{"compound": "BaAsS3", "space_group": "Pna21", "method": "r²SCAN+rVV10", "shortest As–S distance [Å]": 2.17, "shortest Ba–S distance [Å]": 3.19}
{"compound": "Rb2Cd2O3", "space_group": "#14", "method": "r2SCAN", "shortest Cd–O distance [Å]": 2.15, "shortest Rb–O distance [Å]": 2.80}
{"compound": "LiCo(CO3)2·4H2O", "space_group": "#9", "method": "r²SCAN+U+rVV10", "shortest H–O distance [Å]": 0.97, "shortest C–O distance [Å]": 1.26, "shortest Co–O distance [Å]": 1.89, "shortest Li–O distance [Å]": 1.90}
{"compound": "Sr2InSnSe5", "space_group": "#36", "method": "r²SCAN+rVV10", "shortest In–Se distance [Å]": 2.53, "shortest Sn–Se distance [Å]": 2.65, "shortest Sr–Se distance [Å]": 3.14}
{"compound": "ScSb3Te6", "space_group": "#166", "method": "r²SCAN+rVV10", "shortest Sc–Te distance [Å]": 2.93, "shortest Sb–Te distance [Å]": 2.94}
{"compound": "Na2SnGe2O6(OH)2", "space_group": "#2", "method": "r2SCAN", "shortest O–H distance [Å]": 0.97, "shortest Ge–O distance [Å]": 1.72, "shortest Sn–O distance [Å]": 2.04, "shortest Na–O distance [Å]": 2.31}
{"compound": "TiSe", "space_group": "#62", "method": "r2SCAN", "shortest Ti–Se distance [Å]": 2.53}
{"compound": "CsLiBaF4", "space_group": "#63", "method": "r2SCAN", "shortest Li–F distance [Å]": 1.88, "shortest Ba–F distance [Å]": 2.66, "shortest Cs–F distance [Å]": 2.87}